Simulation summary

## La₁₂Co₅Zn (No. 71)
r2SCAN meta-GGA results
density: 6.79 g/cm^3

## In₀.₄₃₇₅Ga₀.₅₆₂₅As/In₀.₆₈₇₅Ga₀.₃₁₂₅As heterojunction (substrate: InP(001))
HSE06+SOC results
conduction band offset of In₀.₆₈₇₅Ga₀.₃₁₂₅As with respect to In₀.₄₃₇₅Ga₀.₅₆₂₅As: -0.113 eV
valence band offset of In₀.₄₃₇₅Ga₀.₅₆₂₅As with respect to In₀.₆₈₇₅Ga₀.₃₁₂₅As: -0.037 eV
calculated band gap Eg of In₀.₄₃₇₅Ga₀.₅₆₂₅As: 0.627 eV
calculated band gap Eg of In₀.₆₈₇₅Ga₀.₃₁₂₅As: 0.477 eV

## AuScSnS₃ (No. 63), at 300 K
r2SCAN meta-GGA results
frequency at 50% cumulative lattice thermal conductivity for 100 nm grains: 121 cm-1
frequency at 90% cumulative lattice thermal conductivity for 100 nm grains: 221 cm-1

## apatite-type Pb₅(PO₄)₃F
r2SCAN meta-GGA results
B/G: 2.62
longitudinal speed of sound: 3.95 km/s
shear-wave speed cs: 1.99 km/s
mean sound speed: 2.23 km/s
Debye temperature (ΘD): 269 K
minimum lattice thermal conductivity: 0.73 W/mK

## In₃GaSe₄S₂ (No. 141)
r2SCAN+rVV10 results
total magnetic moment per atom: 0.0 μ_B/atom

## VNi₁₄Rh (No. 38)
r2SCAN+SOC results
μ_orb of V (spins ∥ b): -0.009 μB
orbital moment of V for c-axis magnetisation: -0.012 μB

## BaCrO₄ (No. 14)
r2SCAN meta-GGA results
remark: without LO-TO splitting
ω_max(Γ): 955 cm-1

## FeRh6Zn (P4/mmm)
r2SCAN meta-GGA results
total magnetic moment per atom: 0.0 μ_B/atom

## FeCo3 (Fm-3m), Fe 2p core level, reference: LaFePO, in space group 129
r2SCAN meta-GGA results
binding energy relative to the Fermi level: 707.62 eV
XPS chemical shift: 0.82 eV
initial-state shift: 0.67 eV
screening contribution to the core-level shift: 0.15 eV

## diamond cubic Si (No. 227), nearest-neighbor Bi_Si–Sn_Si pair
r2SCAN meta-GGA results
E_bind for (Bi_Si-Sn_Si)• formed from Bi_Si• + Sn_Si× (positive means attraction): 0.00 eV

## Ge₇Si₂₅(110) slab (No. 1), Ge₄Si₄-terminated, with GeSi₇ beneath, from the bulk band edges
r2SCAN meta-GGA results
surface ionization energy: 4.8 eV

## TaRu₂ (No. 65), recoil-free γ-ray resonance absorption by ruthenium-99
r2SCAN meta-GGA results
mean IS (vs. metallic Ru): 0.03 mm/s

## CrMn2Ru (P4/mmm)
r2SCAN meta-GGA results
λ at the reflectance dip: 610 nm
reflectivity at the dip: 47 %

## Sc₆GaSi₂ (No. 71)
r2SCAN meta-GGA results
average volume per atom: 20 Å3/atom

## ordered Hf₁.₅Zr₀.₅Pd (No. 99)
r2SCAN meta-GGA results
average volume per atom: 19 Å3/atom

## GaSb (No. 216), on the lattice of InSb
r2SCAN meta-GGA results
isotropic aggregate VS: 2.298 km/s
θD^el: 226.5 K
measured: unstrained GaSb (zincblende, F-43m): Debye temperature = 266 K (300 K)

## PdSe₂ (No. 14)
GW (G0W0 from r2SCAN) results
calculated Eg^dir: 1.11 eV
Z factor at the valence band edge: 0.73
QP renormalization factor Z_CBM: 0.74
calculated electronic band gap Eg with SOC included: 0.93 eV
calculated smallest direct gap including spin–orbit coupling (SOC): 1.12 eV
measured: PdSe2 (Pbca): band gap = 0.4 eV (thermal gap)

## Ta₄SnAs₅ (No. 8)
r2SCAN+rVV10 results
E_form: -0.5 eV/atom

## Cs2CeScSe4 (P-3m1)
r2SCAN+rVV10 results
basal-plane hole effective mass: 18 m_e

## RuMo₂Se₄ (No. 2), P_Se center, site 2i at 0.37 0.63 0.27, in the growth that favours it most
r2SCAN with HSE06 band edges results
formation energy in the 0 charge state with the Fermi level at the valence band maximum: 1.53 eV
formation energy in the -1 charge state with the Fermi level at the valence band maximum: 1.58 eV

## Co₃Ni (No. 65)
r2SCAN meta-GGA results
abs. cross section per particle volume (small sphere in water, 400–700 nm): 13 μm²/μm³
abs. cross section per particle volume (small sphere in water, 700–1350 nm): 3.6 μm²/μm³

## AgHgSI (P212121)
HSE06 hybrid DFT results
calculated bandgap energy: 2.5 eV

## MgCd2Te3 (Cc), Ag substituting for Cd (site 2 of 2), 1 in 12
HSE06 hybrid DFT results
substitutional energy: 1.9 eV

## Ba₂SrCu₃F₁₄ (No. 15)
r2SCAN shifted to the HSE06 gap results
long-wavelength index of refraction: 1.89
ε_inf: 3.58
birefringence Δn at long wavelengths: 0.404
Δn(589 nm): 1.416
direct-transition absorption onset at α = 1 × 10⁴ cm⁻¹: 1.97 eV
calculated absorption threshold measured from the band-gap energy: 0.01 eV

## Ga₂Y₃N₅ (No. 12)
r2SCAN meta-GGA results
directional harmonic mean hole mass ⟨1/mh*⟩⁻¹: 0.526 m_e

## Ba2YV3O8 (Pmmm)
HSE06 hybrid DFT results
calculated bandgap energy: 1.0 eV

## 3R-ZrCl2 (R3m), at 300 K
r2SCAN+rVV10 results
median mean free path of heat-carrying phonons: 65 nm
median vg of heat-carrying phonons: 3.3 km/s
median τ of heat-carrying phonons: 18 ps

## FeWO₄Cl (No. 129)
r2SCAN+U+rVV10 results
unsigned on-site spin magnetic moment (Fe, w/ SOC): 3.94 μB

## Th₂NbB₆C₃ (No. 191)
DFT (PBEsol) results
compression modulus: 224 GPa

## P-31c Ti6O(0001) on P63/mmc MoSe2(0001)
r2SCAN+rVV10 results
shortest distance across the interface: 2.53 Å
interfacial dipole shift: 0.135 eV

## YIr₂AlB (No. 63)
r2SCAN meta-GGA results
average Bader charge of Y: 1.85 e
average Bader charge of Ir: -2.01 e
average Bader charge of Al: 2.02 e
average Bader charge of B: 0.14 e

## SiGe₄C (No. 119), at 3 GPa
r2SCAN meta-GGA results
calculated bandgap energy: 0.0 eV